DFT results

- ordered Mg0.75Hg0.25Te(110) in P-43m, #215, Mg2Te2 termination above MgHgTe2, from the bulk band edges: HSE06 surface electron affinity 4.03 eV
- ZrCo2Si2 in I4/mmm, #139, ε_[100] = -1%, uniaxial: r2SCAN lattice constant c 9.625 Å, density 6.665 g/cm³, mean distance to the nearest neighbour 2.349 Å, shortest distance from Co to its first shell of neighbours 2.218 Å, longest distance from Co to its first shell of neighbours 2.228 Å, mean transverse strain 0.274 %
- Gd3Ru2Ge3 in Cmcm: r2SCAN mean Bader charge (Gd) 1.47 e, mean Bader charge (Ru) -0.94 e, mean Bader charge (Ge) -0.84 e
- CuNi2Si in I4/mmm, #139: PET-OMat-S (machine-learned potential) shear modulus (Hill average) 58.26 GPa, Young's modulus (Hill average) 159.1 GPa, elastic constant C11 242.8 GPa, elastic constant C12 169.8 GPa, elastic constant C13 179.3 GPa, elastic constant C33 228.4 GPa
- C24H28B2CaN16O2(1-11) in P-1, #2, H (out of CH2) termination above CN (out of C2H2N), H, C2H2N, CH2 (out of C2H2N), H, C2N, H, CH (out of CH2) and HO, from the bulk band edges: r²SCAN+rVV10 surface electron affinity 2.03 eV
- ordered Sn0.5Ge0.5Te in Cm, #8, temperature: 900, bands: hse06, carriers: holes, doping: 19: perturbation theory (r²SCAN) electronic permittivity, as AMSET was given it 31.8
- MoSn2F8 in P-1, #2: r²SCAN+U+rVV10 electron mass within layers 7.9 m_e, electron density of states mass 4.2 m_e, effective density of conduction states at 300 K 2.2e+20 per cm³, distance to the next conduction band of its spin 1.92 eV, distance to the conduction bottom of the other spin 1.05 eV, hole mass 3.9 m_e
- Cd2CaCs2Se4 in C2/m, #12: r2SCAN (remark: without LO-TO splitting) highest zone-center phonon frequency 214 cm⁻¹